Calculated properties

[r²SCAN+SOC] NbVPd2 (P4/mmm): conventional cell volume = 60.01 Å³, number of atoms in the cell = 4, volume per atom = 15.00 Å³